First-principles data

DFT-PBE run on tungsten cobalt arsenide WCoAs8 [P-31c] finished: unit-cell volume = 363.4 Å³, number of atoms in the cell = 20, volume per atom = 18.17 Å³
DFT-PBEsol run on cubic ScK3F6 finished: unit-cell volume = 712.7 Å³, number of formula units Z = 4, volume per atom = 17.82 Å³
PET-MAD-S 1.6 (machine-learned potential) run on WMoTa2Ti4Si8 [Amm2] finished: unit-cell volume = 472.7 Å³, number of formula units Z = 2
DFT-r2SCAN run on ScRhGa5 [P4/mmm] finished: unit-cell volume = 117.5 Å³, number of atoms in the cell = 7
vdW-DF-cx run on barium silver oxide BaAg2O2 [I4_1/amd] finished: unit-cell volume = 359.6 Å³, number of formula units Z = 4
DFT-r2SCAN run on BaNiPdP4 [I-4m2] finished: unit-cell volume = 261.8 Å³, number of formula units Z = 2, volume per atom = 18.70 Å³
mBEEF run on Ba4As2BrI [R-3m] finished: unit-cell volume (hexagonal axes) = 992.8 Å³, number of atoms in the cell = 24, volume per atom = 41.37 Å³
DFT-PBEsol run on Al-Co compound AlCo [R-3m] finished: unit-cell volume (hexagonal axes) = 71.71 Å³, number of formula units Z = 3
SevenNet-0 (machine-learned potential) run on Fe-Mn-Pt-Ni compound Fe3MnPtNi [P4mm] finished: unit-cell volume = 72.82 Å³, number of atoms in the cell = 6
r²SCAN+rVV10 run on barium tin sulfide BaSn3S4 [Pm] finished: unit-cell volume = 211.0 Å³, number of formula units Z = 1
DFT-r2SCAN run on gallium oxide Ga2O [Pca2_1] finished: unit-cell volume = 187.1 Å³, number of formula units Z = 4
DFT-r2SCAN run on Ca-La-Ag-Al compound Ca2LaAg2Al7 [R-3m] finished: unit-cell volume (hexagonal axes, 36 atoms) = 736.7 Å³, volume per atom = 20.46 Å³
HSE12s run on Cu-In-Sn compound Cu4In5Sn3 [I-42m] finished: unit-cell volume = 520.2 Å³, number of formula units Z = 2
SevenNet-l3i5 (machine-learned potential) run on Si9C [Imm2] finished: unit-cell volume (Z = 2) = 366.3 Å³, volume per atom = 18.32 Å³
SG4 run on NiSn2 [I4/mcm] finished: unit-cell volume = 220.7 Å³, number of formula units Z = 4, volume per atom = 18.39 Å³
PBE+D3(BJ) run on GeSi3C3Sn [P3m1] finished: unit-cell volume = 112.3 Å³, number of atoms in the cell = 8
r²SCAN+rVV10 run on CsCl-type RbI finished: unit-cell volume = 83.34 Å³, number of atoms in the cell = 2
PET-OMat-S (machine-learned potential) run on Ba-Y-Al compound BaY3Al8 [P3m1] finished: unit-cell volume (Z = 1) = 260.0 Å³
DFT-PBEsol run on Sn2Ge13Si [P3m1] finished: unit-cell volume = 385.7 Å³, number of formula units Z = 1
rev-vdW-DF2 run on TiZrHf2S2Se6 [Cm] finished: unit-cell volume (24 atoms) = 562.9 Å³
DFT-r2SCAN run on PdCuAg2 [P4/mmm] finished: unit-cell volume (Z = 1) = 61.00 Å³
SevenNet-l3i5 (machine-learned potential) run on sodium tin chloride NaSnCl3 [Pm] finished: unit-cell volume = 170.5 Å³, number of atoms in the cell = 5
DFT (LDA) run on sodium iron sulfide NaFeS2 [C2/m] (remark: not the ground state; doubtful) finished: unit-cell volume (16 atoms) = 278.4 Å³
SCAN+rVV10 run on yttrium zinc germanide YZn2Ge [P4/mmm] finished: unit-cell volume = 72.55 Å³, number of atoms in the cell = 4
vdW-DF-cx run on lanthanum manganese silicide LaMn2Si2 [I4/mmm] finished: unit-cell volume (Z = 2) = 167.0 Å³, volume per atom = 16.70 Å³
DFT-r2SCAN run on YFe2In [Pmma] finished: unit-cell volume = 150.6 Å³, number of formula units Z = 2, volume per atom = 18.83 Å³
r²SCAN+U run on Ti3Cr2SiO10 [C2] finished: unit-cell volume (32 atoms) = 378.6 Å³
DFT-r2SCAN run on cobalt beryllium silicide Co3BeSi4 [R3] finished: unit-cell volume (hexagonal axes, Z = 3) = 254.4 Å³
DFT-r2SCAN run on copper aluminum oxide Cu2Al2O5 [C2/c] finished: unit-cell volume (36 atoms) = 352.4 Å³
SevenNet-l3i5 (machine-learned potential) run on spinel Co2GeO4 finished: unit-cell volume = 596.1 Å³, number of atoms in the cell = 56, volume per atom = 10.64 Å³
DFT (LDA) run on magnesium strontium oxide Mg2SrO3 [P-3m1] finished: unit-cell volume (Z = 1) = 67.46 Å³
DFT-PBEsol run on W2NbGe2Si4 [I4mm] finished: unit-cell volume = 255.5 Å³, number of atoms in the cell = 18